First-principles data

monoclinic aluminum selenide Al₂Se₃ (Cc)
functional: DFT-r2SCAN
maximum TSM electromechanical coupling k²: 0.8 %
largest effective e31 of a substrate-clamped film: 0.21 C/m²
highest figure of merit for piezoelectric energy harvesting: 0.5 GPa

trigonal Y₆MnSi₂S₁₄ (P3)
functional: r²SCAN and PBEsol+U
maximum TSM electromechanical coupling k²: 21.7 %
largest effective e31 of a substrate-clamped film: 1.78 C/m²
highest figure of merit for piezoelectric energy harvesting: 13.7 GPa

SrZnMnF6 (P312)
functional: r²SCAN+U and HSE06
maximum TSM electromechanical coupling k²: 0.3 %
largest effective e31 of a substrate-clamped film: 0.11 C/m²
highest figure of merit for piezoelectric energy harvesting: 0.2 GPa

orthorhombic strontium manganese arsenide Sr₂MnAs₂ (Cmc2₁)
functional: r²SCAN+rVV10 and HSE06
maximum TSM electromechanical coupling k²: 8.2 %
largest effective e31 of a substrate-clamped film: 0.71 C/m²
highest figure of merit for piezoelectric energy harvesting: 3.9 GPa

LiFe(SeO3)2 (I-42d)
functional: r²SCAN+U and HSE06
maximum TSM electromechanical coupling k²: 1.6 %
largest effective e31 of a substrate-clamped film: 0.19 C/m²
highest figure of merit for piezoelectric energy harvesting: 0.46 GPa

tetragonal zirconium palladium bismuth antimonide Zr₃Pd₄Bi₂Sb₂ (I-42m)
functional: DFT-r2SCAN
maximum TSM electromechanical coupling k²: 0.0 %
largest effective e31 of a substrate-clamped film: 0.04 C/m²
highest figure of merit for piezoelectric energy harvesting: 0.01 GPa

HP-Bi2O3 (P31c)
functional: DFT-r2SCAN
maximum TSM electromechanical coupling k²: 9.8 %
largest effective e31 of a substrate-clamped film: 1.42 C/m²
highest figure of merit for piezoelectric energy harvesting: 5.7 GPa